First-principles data

## KRhHfS3 (P2_1/m)
r2SCAN results
visible light transmission (VLT) through a 10 nm film: 71 %
width of the hyperbolic region: 0.20 eV
interband ε2 averaged over 800–2500 nm: 7.9

## Rb2CrCl4 (I4/mmm)
r2SCAN+U+rVV10 results
visible light transmission (VLT) through a 10 nm film: 99 %
width of the hyperbolic region: 0.30 eV
interband ε2 averaged over 800–2500 nm: 1.4